| formula | symmetry | theory | result |
|---|---|---|---|
| S1 Sn2 Te1 | Pmc21, No. 26 | r²SCAN+rVV10 | distance to the convex hull 43 meV atom⁻¹; E_coh 3.49 eV per atom; crystallographic density Dx 5.71 g/cm3; spin-orbit-corrected formation energy per atom -0.349 eV per atom |
| C8H14 | P21/c | r²SCAN+rVV10 | distance to the convex hull 130 meV atom⁻¹; E_coh 4.37 eV per atom; crystallographic density Dx 1.01 g/cm3 |
| C18H13BrO2S | P21, No. 4 | r²SCAN+rVV10 | distance to the convex hull 227 meV atom⁻¹; E_coh 5.18 eV per atom; crystallographic density Dx 1.73 g/cm3 |
| Cs2KCd2Cl7 | I4/mmm | r²SCAN+rVV10 | distance to the convex hull 28 meV atom⁻¹; E_coh 3.10 eV per atom; crystallographic density Dx 3.55 g/cm3 |
| lithium barium nitride (LiBa2N) | P42/nmc, No. 137 | r²SCAN+rVV10 | distance to the convex hull 37 meV atom⁻¹; E_coh 3.16 eV per atom; crystallographic density Dx 3.79 g/cm3 |
| Ag2 Cl2 F2 Pd1 | Cmce, No. 64 | r²SCAN | distance to the convex hull 7 meV atom⁻¹; E_coh 2.99 eV per atom; crystallographic density Dx 5.32 g/cm3 |
| Ba2InCmTe5 | Cmc21 | r²SCAN+rVV10 | distance to the convex hull 0.0 meV atom⁻¹; E_coh 4.17 eV per atom; crystallographic density Dx 6.42 g/cm3; net magnetisation 0.00 μB per formula unit; spin-orbit-corrected formation energy per atom -1.522 eV per atom |
| cesium tin chloride (Cs3SnCl7) | P4/mbm, No. 127 | r²SCAN+rVV10 | distance to the convex hull 41 meV atom⁻¹; E_coh 3.29 eV per atom; crystallographic density Dx 3.50 g/cm3; spin-orbit-corrected formation energy per atom -1.923 eV per atom |